Simulation summary

Within optB88-vdW, ScBS3 (C2/m) is found to have a unit cell volume (20 atoms) of 330.9 Å³. LaYPd5Si2 (P4/mmm) was studied in DFT (r2SCAN), where its unit cell volume (Z = 1) equals 159.8 Å³. Within PET-OMat-S (machine-learned potential), Mg2Fe3In (R-3m) is found to have a unit cell volume (hexagonal axes) of 293.1 Å³, a number of formula units Z of 3 and a volume per atom of 16.28 Å³. Within DFT (r2SCAN), PtSnS (Pca21) is found to have a unit cell volume (Z = 4) of 233.9 Å³ and a volume per atom of 19.49 Å³. Li2CaHfCl8 (P-1) was studied in r2SCAN+rVV10, where its unit cell volume (Z = 1) equals 297.2 Å³. Within DFT (r2SCAN), GeVCSn (Pmm2) is found to have a unit cell volume of 74.25 Å³ and a number of atoms in the cell of 4. ScInN2 (P-4m2) was studied in MACE-MPA-0 (machine-learned potential), where its unit cell volume equals 61.59 Å³, its number of formula units Z equals 1 and its volume per atom equals 15.40 Å³. Within DFT (r2SCAN), Zn2InPN4 (Pmn21) is found to have a unit cell volume (16 atoms) of 184.2 Å³.